{"formula": "LaAu2Ga2", "sg": "P4/nmm", "xc": "r2SCAN", "wavelength of the reflectance dip [nm]": 400, "reflectivity at the bottom of the spectral dip [%]": 39}
{"formula": "Ca2Cu2Al3", "sg": "C2/m", "xc": "r2SCAN", "wavelength of the reflectance dip [nm]": 500, "reflectivity at the bottom of the spectral dip [%]": 53}
{"formula": "BaZnGa2Ge", "sg": "Imm2", "xc": "r2SCAN", "wavelength of the reflectance dip [nm]": 610, "reflectivity at the bottom of the spectral dip [%]": 53}
{"formula": "VWMo2", "sg": "Fm-3m", "xc": "r2SCAN", "wavelength of the reflectance dip [nm]": 390, "reflectivity at the bottom of the spectral dip [%]": 52}
{"formula": "LaY2Te3", "sg": "Immm", "xc": "r2SCAN+rVV10", "wavelength of the reflectance dip [nm]": 470, "reflectivity at the bottom of the spectral dip [%]": 12}
{"formula": "Ti4MoC5", "sg": "R-3m", "xc": "r2SCAN", "wavelength of the reflectance dip [nm]": 670, "reflectivity at the bottom of the spectral dip [%]": 41}
{"formula": "UGa3", "sg": "Pm-3m", "xc": "r2SCAN", "wavelength of the reflectance dip [nm]": 720, "reflectivity at the bottom of the spectral dip [%]": 54}
{"formula": "Sc4RuPt3", "sg": "I4/mmm", "xc": "r2SCAN", "wavelength of the reflectance dip [nm]": 400, "reflectivity at the bottom of the spectral dip [%]": 33}
{"formula": "Ti9ZnIn2", "sg": "P4/mmm", "xc": "r2SCAN", "wavelength of the reflectance dip [nm]": 470, "reflectivity at the bottom of the spectral dip [%]": 48}
{"formula": "MgRh2Ga", "sg": "Fm-3m", "xc": "r2SCAN", "wavelength of the reflectance dip [nm]": 440, "reflectivity at the bottom of the spectral dip [%]": 42}
{"formula": "Ca3Bi2O", "sg": "Cmcm", "xc": "r2SCAN+rVV10", "wavelength of the reflectance dip [nm]": 460, "reflectivity at the bottom of the spectral dip [%]": 25}
{"formula": "LaPd7Cu5", "sg": "Imm2", "xc": "r2SCAN", "wavelength of the reflectance dip [nm]": 480, "reflectivity at the bottom of the spectral dip [%]": 51}